DFT results

According to DFT (PBE), TaMo3N4 [P-3m1] has a density of states within about 0.2 eV of the Fermi level of 0.382 states/eV per atom.

At the r2SCAN+U level, Co2CrTaO6 [R3] shows a volume of 10.5 Å³/atom.

According to r2SCAN meta-GGA, BiRhO3 [R3c] has a volume of 12.4 Å³/atom.

At the PBEsol+DMFT at 600 K, paramagnetic level, KNaNi2O4 [C2/m] (double counting: following, kelvin: 600) shows a gap of the paramagnet by DMFT of 0.0 eV, a paramagnet's largest lasting local moment along one axis by DMFT of 1.0 μB and a largest instantaneous local moment along one axis by DMFT of 1.36 μB.